DFT results

With r²SCAN + SOC, we obtain for holes in TbSb (Fm-3m) (remark: The undoped crystal's own electrons and holes change the coefficient by 10 μV/K or more up to 10²¹ per cm³ at 300 K, up to 10²¹ at 600 K and up to 10²¹ at 900 K, and the second set's often at heavier doping and lower temperature too. Those values, of which some even have their sign reversed, hang on the overlap, and on giving electrons and holes the same relaxation time. r2SCAN can close a real gap. In the DFT code and without spin-orbit coupling, HSE06 gives these bands no gap) a thermoelectric power at 300 K and a carrier density of 1e+18 cm⁻³ of -7 μV K⁻¹, a thermoelectric power at 300 K and a carrier density of 1e+19 cm⁻³ of -7 μV K⁻¹, a thermoelectric power at 300 K and a carrier density of 1e+20 cm⁻³ of -6 μV K⁻¹ and a thermoelectric power at 300 K and a carrier density of 1e+21 cm⁻³ of 3 μV K⁻¹. Calculations on p-type conduction in BaCa2O3 (P-3m1, trigonal) with HSE06 + SOC yield a thermoelectric power at 300 K and a carrier density of 1e+18 cm⁻³ of 592 μV K⁻¹, a thermoelectric power at 300 K and a carrier density of 1e+19 cm⁻³ of 398 μV K⁻¹, a thermoelectric power at 300 K and a carrier density of 1e+20 cm⁻³ of 226 μV K⁻¹ and a thermoelectric power at 300 K and a carrier density of 1e+21 cm⁻³ of 114 μV K⁻¹. Calculations on electrons in gamma-Y2Si2O7 (P21/c) with r²SCAN + SOC yield a thermoelectric power at 300 K and a carrier density of 1e+18 cm⁻³ of -415 μV K⁻¹, a thermoelectric power at 300 K and a carrier density of 1e+19 cm⁻³ of -223 μV K⁻¹ and a thermoelectric power at 300 K and a carrier density of 1e+20 cm⁻³ of -75 μV K⁻¹. With r²SCAN + SOC, we obtain for p-type conduction in ZnAu2O4 (I41/a, tetragonal) a thermoelectric power at 300 K and a carrier density of 1e+18 cm⁻³ of 707 μV K⁻¹, a thermoelectric power at 300 K and a carrier density of 1e+19 cm⁻³ of 508 μV K⁻¹, a thermoelectric power at 300 K and a carrier density of 1e+20 cm⁻³ of 311 μV K⁻¹ and a thermoelectric power at 300 K and a carrier density of 1e+21 cm⁻³ of 121 μV K⁻¹. Calculations on electrons in SrMgP2O7 (P21/c) with HSE06 + SOC yield a thermoelectric power at 300 K and a carrier density of 1e+18 cm⁻³ of -400 μV K⁻¹, a thermoelectric power at 300 K and a carrier density of 1e+19 cm⁻³ of -210 μV K⁻¹ and a thermoelectric power at 300 K and a carrier density of 1e+20 cm⁻³ of -67 μV K⁻¹. Calculations on free carriers (electrons) in LiCaN (Pnma, orthorhombic) with r²SCAN + SOC yield a thermoelectric power at 300 K and a carrier density of 1e+18 cm⁻³ of -349 μV K⁻¹, a thermoelectric power at 300 K and a carrier density of 1e+19 cm⁻³ of -165 μV K⁻¹ and a thermoelectric power at 300 K and a carrier density of 1e+20 cm⁻³ of -47 μV K⁻¹. With HSE06 + SOC, we obtain for holes in MoP2 (Cmc21) a thermoelectric power at 300 K and a carrier density of 1e+18 cm⁻³ of 3 μV K⁻¹, a thermoelectric power at 300 K and a carrier density of 1e+19 cm⁻³ of 3 μV K⁻¹, a thermoelectric power at 300 K and a carrier density of 1e+20 cm⁻³ of 3 μV K⁻¹ and a thermoelectric power at 300 K and a carrier density of 1e+21 cm⁻³ of 5 μV K⁻¹. Calculations on p-type conduction in chalcopyrite ZGP (I-42d, tetragonal) with r²SCAN + SOC yield a thermoelectric power at 300 K and a carrier density of 1e+18 cm⁻³ of 469 μV K⁻¹, a thermoelectric power at 300 K and a carrier density of 1e+19 cm⁻³ of 286 μV K⁻¹, a thermoelectric power at 300 K and a carrier density of 1e+20 cm⁻³ of 142 μV K⁻¹ and a thermoelectric power at 300 K and a carrier density of 1e+21 cm⁻³ of 42 μV K⁻¹. Calculations on p-type conduction in calcium hexafluoroplatinate (CaPtF6) (R-3, rhombohedral) with HSE06 + SOC (remark: The holes are so heavy that they may hop rather than move in bands, which the calculation assumes) yield a thermoelectric power at 300 K and a carrier density of 1e+18 cm⁻³ of 828 μV K⁻¹, a thermoelectric power at 300 K and a carrier density of 1e+19 cm⁻³ of 629 μV K⁻¹, a thermoelectric power at 300 K and a carrier density of 1e+20 cm⁻³ of 431 μV K⁻¹ and a thermoelectric power at 300 K and a carrier density of 1e+21 cm⁻³ of 234 μV K⁻¹. With r²SCAN + SOC, we obtain for free carriers (electrons) in MgZr2O5 (Cmcm, orthorhombic) a thermoelectric power at 300 K and a carrier density of 1e+18 cm⁻³ of -591 μV K⁻¹, a thermoelectric power at 300 K and a carrier density of 1e+19 cm⁻³ of -394 μV K⁻¹, a thermoelectric power at 300 K and a carrier density of 1e+20 cm⁻³ of -204 μV K⁻¹ and a thermoelectric power at 300 K and a carrier density of 1e+21 cm⁻³ of -64 μV K⁻¹. With r²SCAN + SOC, we obtain for p-type conduction in MgIn2SnO6 (R3, rhombohedral) a thermoelectric power at 300 K and a carrier density of 1e+18 cm⁻³ of 760 μV K⁻¹, a thermoelectric power at 300 K and a carrier density of 1e+19 cm⁻³ of 561 μV K⁻¹, a thermoelectric power at 300 K and a carrier density of 1e+20 cm⁻³ of 363 μV K⁻¹ and a thermoelectric power at 300 K and a carrier density of 1e+21 cm⁻³ of 170 μV K⁻¹. Calculations on free carriers (electrons) in GeIr2Se5 (P2/m, monoclinic) with HSE06 + SOC yield a thermoelectric power at 300 K and a carrier density of 1e+18 cm⁻³ of -538 μV K⁻¹, a thermoelectric power at 300 K and a carrier density of 1e+19 cm⁻³ of -340 μV K⁻¹ and a thermoelectric power at 300 K and a carrier density of 1e+20 cm⁻³ of -149 μV K⁻¹.